Computed values

formula, space group, theory, cell volume V [Å³], number of atoms in the cell
Pt7W, "I4/mmm, #139", r2SCAN, 245.8, 16